Calculations on tetragonal Ge2 Pd2 Sr1 in I4/mmm with DFT-PBE yield a cell volume (10 atoms) of 205.0 Å³.
With r2SCAN+D3(BJ), we obtain for triclinic Al1 Se2 in P-1 a cell volume V of 155.5 Å³ and a number of formula units Z of 2.
With DFT-r2SCAN, we obtain for NaCl-type SnS a unit cell volume (Z = 4) of 195.7 Å³ and a volume per atom of 24.46 Å³.
Calculations on SrLaFe in Cmcm with DFT-HSE06 (remark: doubtful: it relaxed to a cell whose proportions differ from the given one's by over 8%) yield a cell volume V of 442.2 Å³ and a number of atoms in the cell of 12.
With DFT-PBE, we obtain for La2S3 in P-3m1 a unit cell volume of 134.7 Å³ and a number of atoms in the cell of 5.
With r2SCANh, we obtain for monoclinic As1 B2 H3 O14 Zn8 in C2 a volume of the conventional unit cell (Z = 2) of 700.6 Å³.
With r2SCAN+rVV10, we obtain for rhombohedral C1 La1 N2 in R-3m a cell volume V (hexagonal axes, 12 atoms) of 195.1 Å³.
With EAM (force field), we obtain for tetragonal Ag1 Co2 Ni1 in I4/mmm a cell volume of 103.0 Å³ and a number of atoms in the cell of 8.
With DFT-HSE06, we obtain for cubic O6 Sr2 Te1 Zn1 in Fm-3m a unit cell volume of 503.2 Å³, a number of formula units Z of 4 and a volume per atom of 12.58 Å³.
With DFT-PBEsol, we obtain for Lu2RhCuGe4 in Amm2 a volume of the conventional unit cell of 284.5 Å³, a number of atoms in the cell of 16 and a volume per atom of 17.78 Å³.
With DFT-PBEsol, we obtain for B1 HfN a conventional cell volume (Z = 4) of 90.93 Å³.
With DFT-PBEsol, we obtain for rhombohedral C7 Si5 Ti2 in R3m a cell volume V (hexagonal axes) of 463.8 Å³ and a number of formula units Z of 3.